r2SCAN with spin–orbit coupling gives K2NaAlAs2 (potassium sodium aluminum arsenide) [#72] a spin-splitting energy ΔE (VB) of 0.00 meV, a valence-band spin-splitting strength α_v of 0.00 eV Å, a spin splitting of the conduction band of 0.00 meV and a coefficient α of the linear-in-k spin splitting in the conduction band of 0.00 eV Å. r2SCAN+rVV10 gives Sr4As2O(101)/AgInTe2(001) a work of separation (WoS) of 1.10 J m⁻², a shortest interatomic distance across the interface of 2.54 Å and an interface dipole (ID) of -3.08 eV. GGA-PBEsol gives TaMo2C2 (tantalum molybdenum carbide) [#12] an electronic density of states near the Fermi level (within about 0.4 eV) of 0.488 states/eV per atom, a G_H of 132.4 GPa, a Hill-averaged Young's modulus of 347.0 GPa, a VRH Poisson's ratio of 0.311, a longitudinal wave velocity of the polycrystalline aggregate of 6.554 km/s and a v_t (polycrystal) of 3.435 km/s. r²SCAN gives the Sc-Ag-Sn compound Sc2AgSn [#123] a modulus of the Sc atomic spin moment with SO coupling of 0.29 Bohr magnetons. r²SCAN predicts that a (010) slab of Zn3GeF8 [#8] (outermost layer Zn3GeF8, subsurface Zn3GeF8) has an E_surf of 0.22 J m⁻². r²SCAN gives zinc-blende AlAs [F-43m] a zone-centre transverse optical phonon frequency of 358 1/cm. Experimentally, it has a zone-centre TO phonon of 361 cm⁻¹. r²SCAN gives SrSn(PO4)2 [#15] (at 300 kelvin) a lattice thermal conductivity along the a axis of 2.1 W/mK, a lattice contribution to the b-axis thermal conductivity of 3.9 W/mK and a lattice part of the thermal conductivity along c of 2.6 W/mK. r2SCAN+rVV10 predicts that Y3ZnC3 (yttrium zinc carbide) [#51] has a volume-normalised absorption cross-section of a small spherical particle in water over 400–700 nm of 21 μm²/μm³ and a volume-normalised absorption cross-section of a small spherical particle in water over 700–1350 nm of 9.9 μm²/μm³. r²SCAN predicts that Ti4P3 on 6H-SiC(000-1) has an interfacial energy γ of 2.03 J m⁻². r2SCAN+rVV10 predicts that TiN(001) on top of Li-terminated LiAlO2(101) (γ-LiAlO2 structure) (remark: this method failed a lab check: a work of adhesion's change between two substrates) has an interfacial cleavage energy of 1.08 J m⁻², a W_ad (capped at 2γ_metal) of 1.08 J m⁻² and a contact angle θ of 113 degrees. r2SCAN+U gives weberite-type Ag2CoGaF7 a cell volume per atom of 13.2 A^3/atom. GGA-PBEsol predicts that CaAl2Se4 (calcium aluminum selenide) [#97] has a G_H of 21.30 GPa, a Hill-averaged Young's modulus of 53.83 GPa, a single-crystal elastic constant C11 of 49.35 GPa, a single-crystal elastic constant C12 of 30.27 GPa and a single-crystal elastic constant C13 of 19.65 GPa. r²SCAN predicts that the Y-Pd-In compound Y2Pd9In [#123] has a per-atom electron population of the occupied Y(4d) states of 2.0, a mean energy of the filled yttrium 4d states measured from the Fermi level of -2.71 eV, a per-atom electron population of the occupied Pd(4d) states of 9.4, a mean energy of the filled palladium 4d states measured from the Fermi level of -2.48 eV, a per-atom electron population of the occupied In(5s) states of 1.2 and a mean energy of the filled indium 5s states measured from the Fermi level of -5.53 eV. r²SCAN predicts that AuIn2 [Fm-3m] has a density of states at the Fermi level with spin-orbit coupling of 0.32 per eV per atom. HSE gives Ce2NCl2F [Ibam] a calculated minimum vertical gap between the valence and conduction bands of 3.12 eV. r²SCAN gives the Sr-Mg-Au-Zn compound SrMg2AuZn [#107] a color coordinate L* of 88, a CIE 1976 a* coordinate of 1, a b* of 1 and a C* of 1.